Computed values

Calculations on RaYCuCoO5 (space group P4/nmm) with r2SCAN+U yield a main component V$_{zz}$ of the EFG tensor at Ra of 14.9 ×10²¹ V/m², an asymmetry parameter of the electric field gradient at Ra of 0.00, a main component V$_{zz}$ of the EFG tensor at Y of -1.12 ×10²¹ V/m², an asymmetry parameter of the electric field gradient at Y of 0.00, a main component V$_{zz}$ of the EFG tensor at Cu of -8.04 ×10²¹ V/m² and an asymmetry parameter of the electric field gradient at Cu of 0.00.

Calculations on GaIS (space group Pca2$_{1}$) with r2SCAN+rVV10 yield a main component V$_{zz}$ of the EFG tensor at Ga of -4.23 ×10²¹ V/m², an asymmetry parameter of the electric field gradient at Ga of 0.03, a size of the Ga NMR quadrupolar coupling C$_{Q}$ of 17.5 MHz, a highest Ga NQR frequency of 8.74 MHz, a main component V$_{zz}$ of the EFG tensor at S of -10.3 ×10²¹ V/m² and an asymmetry parameter of the electric field gradient at S of 0.15.

Calculations on La3Ag3In (space group C2/m) with r2SCAN yield a main component V$_{zz}$ of the EFG tensor at In of 8.33 ×10²¹ V/m², an asymmetry parameter of the electric field gradient at In of 0.13, a size of the In NMR quadrupolar coupling C$_{Q}$ of 155 MHz and a highest In NQR frequency of 25.9 MHz.

Calculations on GaS$_{3}$Sb (space group P2$_{1}$/c) with r2SCAN+rVV10 yield a main component V$_{zz}$ of the EFG tensor at Ga of -6.71 ×10²¹ V/m², an asymmetry parameter of the electric field gradient at Ga of 0.28, a size of the Ga NMR quadrupolar coupling C$_{Q}$ of 27.7 MHz, a highest Ga NQR frequency of 14.0 MHz, a main component V$_{zz}$ of the EFG tensor at Sb of -24.5 ×10²¹ V/m² and an asymmetry parameter of the electric field gradient at Sb of 0.47.

Calculations on Nb$_{2}$SnTa (space group P4$_{2}$/mmc) with r2SCAN yield a main component V$_{zz}$ of the EFG tensor at Ta of -5.79 ×10²¹ V/m², an asymmetry parameter of the electric field gradient at Ta of 0.00, a size of the Ta NMR quadrupolar coupling C$_{Q}$ of 444 MHz, a highest Ta NQR frequency of 95.2 MHz, a main component V$_{zz}$ of the EFG tensor at Nb of 7.34 ×10²¹ V/m² and an asymmetry parameter of the electric field gradient at Nb of 0.48.

Calculations on Nb3AlC (space group Cmcm) with r2SCAN yield a main component V$_{zz}$ of the EFG tensor at Al of -1.66 ×10²¹ V/m², an asymmetry parameter of the electric field gradient at Al of 0.91, a size of the Al NMR quadrupolar coupling C$_{Q}$ of 5.87 MHz, a highest Al NQR frequency of 1.57 MHz, a main component V$_{zz}$ of the EFG tensor at C of -0.36 ×10²¹ V/m² and an asymmetry parameter of the electric field gradient at C of 0.69.

Calculations on tetragonal NiO$_{4}$Rh$_{2}$ with r2SCAN+U yield a main component V$_{zz}$ of the EFG tensor at O of -0.89 ×10²¹ V/m², an asymmetry parameter of the electric field gradient at O of 0.60, a size of the O NMR quadrupolar coupling C$_{Q}$ of 0.550 MHz and a highest O NQR frequency of 0.155 MHz.

Calculations on Y2ScHfN4 (space group P2/m) with r2SCAN yield a main component V$_{zz}$ of the EFG tensor at Sc of 0.69 ×10²¹ V/m², an asymmetry parameter of the electric field gradient at Sc of 0.07, a size of the Sc NMR quadrupolar coupling C$_{Q}$ of 3.69 MHz, a highest Sc NQR frequency of 0.789 MHz, a main component V$_{zz}$ of the EFG tensor at Hf of 4.56 ×10²¹ V/m² and an asymmetry parameter of the electric field gradient at Hf of 0.85.